r²SCAN run on CaRhAs (P213) finished: nearest neighbours (Rh–As) = 2.34 Å, nearest neighbours (Ca–As) = 3.09 Å
r²SCAN run on Sr2Au3In5 (Cmc21) finished: nearest neighbours (Au–In) = 2.80 Å, nearest neighbours (Sr–Au) = 3.15 Å